DFT results

Task: estimate the r2SCAN result for the (101) surface plane of monoclinic barium diazide (P2₁/m) (outermost layer 2 N, subsurface N).
Answer: calculated electronic band gap of the surface 3.83 eV

Q: What does r2SCAN give for monoclinic Pd₂PtCd₂S₈ (C2/m)?
A: The calculated VBM–CBM gap is 0.60 eV.

As measured, SrCu2SiS4 (phase not stated) has a density of 3.825 g/cm³ (X-ray density, trigonal).
Q: What does r2SCAN give for orthorhombic SrCu₂SiS₄ (I222)?
A: The ρ is 3.80 g/cm3.

When unstrained MgAl2O4 (Fd-3m) is measured, the electronic permittivity is 2.96 (square of refractive index). When unstrained MgAl2O4 (spinel, Fd-3m) is measured, the refractive index is 1.718 (at 589 nm).
Q: What does PBEsol give for magnesium aluminium oxide spinel (Fd3̄m) (+1% [110] uniaxial strain)?
A: The lowest zone-centre optic mode frequency (negative when imaginary) is 251.0 1/cm, the mean clamped-ion dielectric constant is 3.120 and the n_avg (long-wavelength limit, mean over directions) is 1.766.

Q: What does r2SCAN give for monoclinic LiTaSiO₅ (P2₁/c)?
A: The ⟨q_Bader⟩(Li) is 0.91 e, the ⟨q_Bader⟩(Ta) is 3.12 e, the ⟨q_Bader⟩(Si) is 3.33 e and the ⟨q_Bader⟩(O) is -1.47 e.

Q: What does PBEsol give for tetragonal RhPdZnAl (P4mm) (under uniaxial strain of +3% in the [110] direction, other dimensions fixed)?
A: The lowest zone-centre optic mode frequency (negative when imaginary) is 108.4 1/cm.

Q: What does r2SCAN give for monoclinic Y₂NiSn₂ (C2/m)?
A: The net magnetization is 0.057 T and the spin polarisation P(EF) is 50 %.

Q: What does PBEsol give for AgHg2BSe4 (I-4) (-1.6% biaxial strain in the (001) plane)?
A: The lowest zone-centre optic mode frequency (negative when imaginary) is 15.92 1/cm.

Q: What does HSE06 give for the (112̄0) surface plane of rhombohedral Be₂Zn₃Se₅ (R3m) (slab thickness = 3.8 Å)?
A: The mean NN distance is 2.258 Å, the film thickness (nucleus to nucleus) is 2.533 Å and the shortest nearest-neighbor distance is 2.127 Å.

Task: estimate the r²SCAN+rVV10 with HSE06 band edges result for the point defect Hᵢ in hexagonal zirconium disulphide (P6₃mc) (remark: further charges may be stable).
Answer: transition level ε(+/−) measured from the VBM 1.70 eV and transition level ε(+/−) measured down from the CBM 0.09 eV

Q: What does r²SCAN+rVV10 give for cubic Cs₂TlTcCl₆ (Fm3̄m)?
A: The VB1–VB2 splitting in the spin channel of the VBM is 0.72 eV.

Q: What does r²SCAN with HSE06 band edges give for Nb on Mo's site in LiInMo3O8 (P3m1)?
A: The transition level ε(+/0) measured from the VBM is 0.91 eV, the transition level ε(+/0) measured down from the CBM is 1.78 eV, the transition level ε(0/−) measured from the VBM is 1.58 eV and the transition level ε(0/−) measured down from the CBM is 1.11 eV.